Computed values

compound, space group, functional, bulk modulus [GPa]
Mg6Pd2Cu, P-3m1, DFT-PBEsol, 67